Compound; Symmetry; Case; Method; Result
MgSeO4; Cmcm; -; G0W0 with spin-orbit coupling; computed band gap 7.0 eV
K2Li2SnTe4; -; (110)-oriented slab, ≈9-Å-thick layer, indices in the ordered crystal's lattice basis; HSE06 hybrid DFT; ionization energy 6.1 eV
TaFeRhPt; Pmmm; -; r2SCAN meta-GGA; "electrons per atom (filled shells, Pt 5d) 8.9; band centre from the Fermi level (filled shells, Pt 5d) -4.63 eV"
EuNiIn4; Cmcm; -; r2SCAN meta-GGA; states at the Fermi level 0.39 per eV per atom
Nb3Ir4Zn; P4/mmm; -; r2SCAN meta-GGA; "mean Bader charge (Nb) 1.29 e; mean Bader charge (Ir) -1.10 e; mean Bader charge (Zn) 0.54 e"
Ni2Te3; R-3m; -; r²SCAN+rVV10; states at Fermi level with spin-orbit coupling 0.56 per eV per atom
CuGa3P2Se2; P-4m2; CB electrons; HSE06 with spin–orbit coupling; "highest power factor over relaxation time (300 K) 13 ×10¹⁰ W/(m K² s); highest power factor over relaxation time (600 K) 45 ×10¹⁰ W/(m K² s); highest power factor over relaxation time (900 K) 83 ×10¹⁰ W/(m K² s)"
Rh7Bi4S4; C2/m; -; r2SCAN meta-GGA; "interband ε2 (3 eV) 14; interband ε2 (5 eV) 7.4"
Li3IrIn4; I4/mmm; (100) surface; r²SCAN+rVV10; surface energy 0.8 J/m2
Sc4PbTe3; Pm-3m; -; MACE-MPA-0 (machine-learned potential); lowest optical phonon at the zone centre (negative if imaginary) 31.58 cm⁻¹
Nb6WIn; Pm-3; -; r2SCAN meta-GGA; states at Fermi level with spin-orbit coupling 0.64 per eV per atom
KBi2CuS4; Cmc21; -; r2SCAN meta-GGA; "rms displacement at 298 K (Cu, a) 0.130 Å; rms displacement at 298 K (Cu, b) 0.161 Å; rms displacement at 298 K (Cu, c) 0.166 Å; rms displacement at 298 K (S, a) 0.105 Å; rms displacement at 298 K (S, b) 0.118 Å; rms displacement at 298 K (S, c) 0.138 Å"